[r2SCAN+rVV10] HfLa2Cs2S6 in C2/m: effective electron mass in the b direction = 0.51 m_e, electron effective mass me* at 4° to [101] = 0.80 m_e, electron effective mass me* at 7° to [10−1] = 2.5 m_e
[r2SCAN meta-GGA] Am(OH)3 in P63/m: electron mass parallel to the c-axis = 34 m_e
[r2SCAN+rVV10] C3H11AlOSi in C2/c: electron effective mass in a direction tilted 10 degrees from the c axis = 0.61 m_e, conduction-band effective mass 10° off the bc-plane normal = 0.99 m_e, effective electron mass in the b direction = 2.4 m_e
[r2SCAN+rVV10] TaI2Br2 in Immm: electron mass parallel to the c-axis = 1.2 m_e, electron mass parallel to the a-axis = 2.2 m_e, effective electron mass in the b direction = 3.1 m_e
[r2SCAN+rVV10] C28H30N4O14S2 in P-1: electron effective mass me* at 2° to [110] = 5.7 m_e, conduction-band effective mass at 9° from the normal to the (001) plane = 46 m_e
[r2SCAN meta-GGA] Pd2SrF8 in C2/m: electron mass parallel to the c-axis = 1.1 m_e, me* (⊥ bc) = 40 m_e
[r2SCAN+rVV10] ZrMgK2Se4 in P2/m: effective electron mass in the b direction = 0.25 m_e, [101]-direction electron mass = 1.1 m_e, electron effective mass me* at 8° to [10−1] = 12 m_e
[r2SCAN meta-GGA] Nb12O29(SeO4) in C2: effective electron mass in the b direction = 0.43 m_e, electron m* at 5° relative to the a axis = 6.0 m_e, conduction-band effective mass at 5° from the normal to the (001) plane = 14 m_e
[r2SCAN meta-GGA] SrGaNbO5 in C2/c: electron mass parallel to the c-axis = 0.64 m_e, me* (⊥ bc) = 1.9 m_e, effective electron mass in the b direction = 1.9 m_e
[r2SCAN meta-GGA] V3Mg2NaO10 in P-1: electron m* at 5° relative to the a axis = 19 m_e
[r2SCAN+rVV10] InTlBaAs2 in C2/m: electron effective mass in a direction tilted 7 degrees from the c axis = 0.36 m_e, effective electron mass in the b direction = 0.46 m_e, conduction-band effective mass 7° off the bc-plane normal = 1.7 m_e
[r2SCAN+U+rVV10] Ga2MnI2Cl6 in C2/m: conduction-band effective mass 17° off the bc-plane normal = 0.36 m_e, electron effective mass in a direction tilted 17 degrees from the c axis = 0.89 m_e, effective electron mass in the b direction = 0.98 m_e
[r2SCAN meta-GGA] Na4AgAuAs2 in C2/m: conduction-band effective mass at 2° from the normal to the (001) plane = 0.11 m_e, effective electron mass in the b direction = 0.55 m_e, electron m* at 2° relative to the a axis = 0.97 m_e
[r2SCAN+rVV10] C11H9ClO4 in P21: electron mass parallel to the a-axis = 3.1 m_e, electron effective mass perpendicular to the ab plane = 22 m_e, effective electron mass in the b direction = 42 m_e
[r2SCAN+rVV10] TaOAt2 in C2/m: electron effective mass in a direction tilted 6 degrees from the c axis = 0.65 m_e, effective electron mass in the b direction = 0.70 m_e, conduction-band effective mass 6° off the bc-plane normal = 3.4 m_e
[r2SCAN+rVV10] C5H6ClN3O3 in P21/c: electron mass parallel to the a-axis = 1.5 m_e
[r2SCAN+rVV10] SnAg2Te2 in Pm: electron effective mass me* at 22° to [10−1] = 0.21 m_e, effective electron mass in the b direction = 0.31 m_e, electron effective mass me* at 9° to [101] = 0.34 m_e
[r2SCAN meta-GGA] SnTl2O3 in Pnma: effective electron mass in the b direction = 0.32 m_e, electron mass parallel to the c-axis = 0.33 m_e, electron mass parallel to the a-axis = 0.35 m_e
[r2SCAN+U] Na2Cr(AsO4)(CO3) in P21/m: effective electron mass in the b direction = 0.83 m_e, conduction-band effective mass 7° off the bc-plane normal = 9.6 m_e, electron effective mass in a direction tilted 7 degrees from the c axis = 15 m_e
[r2SCAN meta-GGA] MnZnSrSe3 in Cmcm: electron mass parallel to the a-axis = 0.34 m_e, effective electron mass in the b direction = 1.6 m_e, electron mass parallel to the c-axis = 2.8 m_e
[r2SCAN meta-GGA] RbBa2ReN4 in Pmn21: electron mass parallel to the c-axis = 0.57 m_e, electron mass parallel to the a-axis = 0.85 m_e, effective electron mass in the b direction = 2.7 m_e
[r2SCAN+rVV10] C16H17N3O4 in P-1: electron effective mass at 9° from the b axis = 3.2 m_e, conduction-band effective mass 10° off the bc-plane normal = 36 m_e
[r2SCAN meta-GGA] AgRb3O3 in P-1: electron effective mass me* at 11° to [01−1] = 5.6 m_e, electron effective mass me* at 9° to [1−10] = 29 m_e
[r2SCAN+U] FeAcBaO4 in I4mm: ab-plane effective electron mass = 18 m_e, electron mass parallel to the c-axis = 5.5 m_e